Calculated properties

Ir₆TaZr (space group P4/mmm, tetragonal) / PET-MAD-S 1.6 (machine-learned potential) / volume of the conventional unit cell (8 atoms) 121.2 Å³